Computed values

Crystal	Symmetry	System	Functional	Result
AlSiAsS	P3m1	at 600 K	r²SCAN+rVV10	median speed (heat carriers along the worst direction) 1.5 km/s; median lifetime (heat carriers along the worst direction) 42 ps
Ca3Ir(CN)3	P6_3/m	300 K	r²SCAN	median speed (heat carriers along the best direction) 2.1 km/s; median lifetime (heat carriers along the best direction) 6.7 ps